{"compound": "CsCl-type CaTl", "method": "r²SCAN", "ε2^inter(3 eV)": 7.7, "ε2^inter(5 eV)": 6.0}
{"compound": "BaAg2GaGe", "system": "(100) film, about 9 Å thick (on the ordered crystal's own axes), with Au for the outermost Ag", "method": "PBEsol", "work function [eV]": 3.61}